{"compound": "AgCsBrCl", "space_group": "P4/nmm", "method": "r²SCAN+rVV10", "unit cell volume [Å³]": 264.9, "number of formula units Z": 2}
{"compound": "Ta2Si3C4Ge", "space_group": "I-4m2", "method": "DFT-PBEsol", "unit cell volume (20 atoms) [Å³]": 270.3}
{"compound": "Mn2Sr3O8", "space_group": "R-3m", "method": "PET-OMat-S (machine-learned potential)", "unit cell volume (hexagonal axes) [Å³]": 555.1, "number of formula units Z": 3}
{"compound": "rock-salt SrS", "space_group": "Fm-3m", "method": "HSE06+D3", "unit cell volume [Å³]": 209.2, "number of atoms in the cell": 8}
{"compound": "trigonal BaSi2", "method": "DFT (LDA)", "unit cell volume (Z = 1) [Å³]": 72.09}
{"compound": "cubic perovskite CaCsCl3", "space_group": "Pm-3m", "method": "BEEF-vdW", "unit cell volume (Z = 1) [Å³]": 168.2, "volume per atom [Å³]": 33.64}
{"compound": "CrB-type NbB", "space_group": "Cmcm", "method": "DFT-r2SCAN", "unit cell volume (8 atoms) [Å³]": 91.34}
{"compound": "Bi2Y3LaAsTe", "space_group": "C2/m", "method": "DFT-PBEsol", "unit cell volume [Å³]": 938.1, "number of formula units Z": 4}
{"compound": "NiLaSb2", "space_group": "I4/mmm", "method": "DFT-r2SCAN", "unit cell volume [Å³]": 394.6, "number of atoms in the cell": 16}
{"compound": "HgCu2GeTe4", "space_group": "P21/m", "method": "r²SCAN+rVV10", "unit cell volume (16 atoms) [Å³]": 448.2}
{"compound": "MnNa2I5", "space_group": "Cm", "method": "r²SCAN+U+rVV10", "unit cell volume (Z = 2) [Å³]": 598.9}
{"compound": "AlGa2LuO6", "space_group": "Cm", "method": "PBEsol+D3(BJ)", "unit cell volume [Å³]": 226.1, "number of formula units Z": 2}
{"compound": "Bi4NO4I", "space_group": "C2/m", "method": "MACE-MPA-0 (machine-learned potential)", "unit cell volume (20 atoms) [Å³]": 401.5}
{"compound": "CaCN2", "space_group": "R-3m", "method": "PET-OMAD-S (machine-learned potential)", "unit cell volume (hexagonal axes) [Å³]": 171.2, "number of atoms in the cell": 12}
{"compound": "VP", "space_group": "I41md", "method": "PET-OMat-S (machine-learned potential)", "unit cell volume [Å³]": 106.6, "number of formula units Z": 4, "volume per atom [Å³]": 13.33}
{"compound": "LiRh2Ti", "space_group": "P4/mmm", "method": "DFT-PBEsol", "unit cell volume [Å³]": 52.52, "number of formula units Z": 1}
{"compound": "Rb2N2O3Se2S", "space_group": "Pm", "method": "MACE-MPA-0+D3(BJ) (machine-learned potential)", "unit cell volume (Z = 1) [Å³]": 237.6}
{"compound": "TaIr8", "space_group": "I4/mmm", "method": "GFN1-xTB (tight binding)", "unit cell volume (Z = 2) [Å³]": 267.0, "volume per atom [Å³]": 14.83}
{"compound": "NaNiF5", "space_group": "C2/c", "method": "DFT-r2SCAN", "unit cell volume [Å³]": 349.2, "number of formula units Z": 4}
{"compound": "V2NbTaO10", "space_group": "Pm", "method": "DFT-PBE", "unit cell volume [Å³]": 187.0, "number of formula units Z": 1}
{"compound": "Al2In2PAs3", "space_group": "Pm", "method": "PET-OMat-S (machine-learned potential)", "unit cell volume [Å³]": 204.2, "number of formula units Z": 1}
{"compound": "Y8P3Te4Se", "space_group": "R-3m", "method": "r²SCAN+rVV10", "unit cell volume (hexagonal axes) [Å³]": 1241, "number of formula units Z": 3}
{"compound": "TaSnGaO6", "space_group": "P42nm", "method": "DFT-HSE06", "unit cell volume [Å³]": 201.8, "number of formula units Z": 2}
{"compound": "tetradymite-type Sb2SeTe2", "space_group": "R-3m", "method": "DFT (LDA)", "unit cell volume (hexagonal axes) [Å³]": 447.1, "number of formula units Z": 3}